First-principles data

| Compound | Space group | Theory | Result |
|---|---|---|---|
| rhombohedral Mg3B4 | R-3m, no. 166 | r2SCAN | conventional cell volume (hexagonal axes, Z = 3) 237.1 Å³; volume per atom 11.29 Å³ |
| beta-Sn-type InSb | - | PBE+D3(BJ) | unit cell volume (Z = 2) 108.0 Å³; volume per atom 26.99 Å³ |
| marcasite-type RuSb2 | - | r²SCAN+rVV10 | unit cell volume 127.6 Å³; number of atoms in the cell 6; volume per atom 21.27 Å³ |
| Ga3As2Sb | Cmc21 | r²SCAN+rVV10 | volume of the conventional unit cell (Z = 4) 585.5 Å³ |
| cubic CuMoZr2 | Fm-3m, no. 225 | PET-OMAD-S (machine-learned potential) | conventional cell volume (16 atoms) 277.3 Å³ |
| MoZrN2 | P-6m2 | LAK | volume of the unit cell 45.24 Å³; number of atoms in the cell 4 |
| tetragonal Mg2SSe | P-4m2, no. 115 | LDA | volume of the unit cell (4 atoms) 96.48 Å³; volume per atom 24.12 Å³ |
| Mg4SSe3 | Pm | vdW-DF-cx | unit cell volume 208.4 Å³; number of formula units Z 1 |
| tetragonal Co2CaSi2 | I4/mmm, no. 139 | PBE | volume of the conventional unit cell 150.3 Å³; number of atoms in the cell 10 |
| tetragonal Co2BaB2 | I4/mmm, no. 139 | PBEsol | unit cell volume (10 atoms) 145.2 Å³ |
| AuGe4 | Ccce | PET-MAD-S 1.6 (machine-learned potential) | cell volume (20 atoms) 382.7 Å³ |
| rhombohedral Ga2Al3PAs4 | R3m, no. 160 | PET-OMat-S (machine-learned potential) | unit cell volume (hexagonal axes) 691.9 Å³; number of formula units Z 3 |
| tetragonal CuAgZn | I4mm, no. 107 | r²SCAN+SOC | unit cell volume 84.56 Å³; number of atoms in the cell 6 |
| rhombohedral ZrMgSc2 | R3m, no. 160 | r2SCAN | unit-cell volume (hexagonal axes) 289.3 Å³; number of atoms in the cell 12 |
| rhombohedral InHgPSe | R3m, no. 160 | WC | conventional cell volume (hexagonal axes) 323.5 Å³; number of atoms in the cell 12 |
| rhombohedral Cu3Co | R-3m, no. 166 | vdW-DF2 | cell volume (hexagonal axes, 12 atoms) 152.4 Å³; volume per atom 12.70 Å³ |
| orthorhombic Zn5CuSc6 | Cmmm, no. 65 | r2SCAN | volume of the unit cell (Z = 2) 437.3 Å³ |
| monoclinic Sr4PSbCl2 | P2/m, no. 10 | HSE06 | unit cell volume 262.6 Å³; number of formula units Z 1; volume per atom 32.83 Å³ |
| empressite (AgTe) | - | HSEsol | conventional cell volume (32 atoms) 813.8 Å³ |
| Sc3AgO | Pm-3m | r2SCAN | conventional cell volume (5 atoms) 84.50 Å³; volume per atom 16.90 Å³ |
| hexagonal ZnCdTe2 | P6_3mc, no. 186 | PBE | volume of the conventional unit cell 262.6 Å³; number of atoms in the cell 8; volume per atom 32.82 Å³ |
| monoclinic Sc2CaTe4 | C2/m, no. 12 | r2SCAN | conventional cell volume 450.8 Å³; number of formula units Z 2; volume per atom 32.20 Å³ |
| tetragonal Nb4Ta3 | I4/mmm, no. 139 | PBEsol | cell volume V (14 atoms) 246.1 Å³ |
| tetragonal Sn3Ca2BaO9 | P4/mmm, no. 123 | PBEsol | conventional cell volume 200.3 Å³; number of atoms in the cell 15 |
| rhombohedral HfAl2SrO6 | R32, no. 155 | SevenNet-0 (machine-learned potential) | unit-cell volume (hexagonal axes) 312.5 Å³; number of formula units Z 3; volume per atom 10.42 Å³ |
| cubic ReCoLa2O6 | Fm-3m, no. 225 | r2SCAN | cell volume (40 atoms) 495.6 Å³; volume per atom 12.39 Å³ |
| tetragonal ZnPtPd4I | P4/mmm, no. 123 | r2SCAN | unit cell volume (Z = 1) 122.2 Å³ |
| cubic GaGd3C | Pm-3m, no. 221 | HSE03 | unit cell volume 119.8 Å³; number of formula units Z 1; volume per atom 23.97 Å³ |
| cubic CdCsCl3 | Pm-3m, no. 221 | PBEsol | cell volume V 141.3 Å³; number of atoms in the cell 5 |
| cubic MgCa3O | Pm-3m, no. 221 | PBEsol | unit cell volume 118.9 Å³; number of formula units Z 1 |
| orthorhombic InCs2Br2Cl3 | Fmm2, no. 42 | PBEsol | conventional cell volume (Z = 4) 1191 Å³ |
| tetragonal SnO2 | P4_2/nmc, no. 137 | SevenNet-l3i5 (machine-learned potential) | conventional cell volume 71.46 Å³; number of atoms in the cell 6 |